[r2SCAN+rVV10] cubic AgDy3C (space group Pm-3m): volume of the conventional unit cell = 114.5 Å³, number of atoms in the cell = 5, volume per atom = 22.91 Å³
[PBEsol, at 300 K with vibrations, on the crystal relaxed again in that] rutile magnesium fluoride (space group P42/mnm): volume of the conventional unit cell = 66.96 Å³, number of atoms in the cell = 6
[PBEsol] hexagonal Ga4SrBa (space group P6/mmm): volume of the conventional unit cell = 158.3 Å³, number of formula units Z = 1
[PET-MAD-S 1.6 (machine-learned potential)] monoclinic Ag2B2SSe3 (space group C2): volume of the conventional unit cell (16 atoms) = 292.3 Å³
[r2SCAN] hexagonal Al3Pd2Ca (space group P6/mmm): volume of the conventional unit cell (Z = 3) = 321.7 Å³
[optB88-vdW] hcp yttrium: volume of the conventional unit cell = 64.33 Å³, number of atoms in the cell = 2
[PBEsol] trigonal Ni5Ir4Ru (space group P3m1): volume of the conventional unit cell (10 atoms) = 124.6 Å³, volume per atom = 12.46 Å³
[HSE06] orthorhombic GaSrP (space group Cmcm): volume of the conventional unit cell (12 atoms) = 296.4 Å³
[PET-OMAD-S (machine-learned potential)] A15 Ta3Au (space group Pm-3n): volume of the conventional unit cell (8 atoms) = 138.7 Å³, volume per atom = 17.33 Å³
[HISS] monoclinic ZnCd3Te4 (space group Pm): volume of the conventional unit cell = 265.1 Å³, number of formula units Z = 1, volume per atom = 33.14 Å³
[SevenNet-l3i5 (machine-learned potential)] Al5As3Se3 (space group Pmm2): volume of the conventional unit cell (Z = 1) = 272.5 Å³
[r2SCAN] monoclinic Zr4LuLa2S10 (space group C2/m): volume of the conventional unit cell (Z = 2) = 730.0 Å³, volume per atom = 21.47 Å³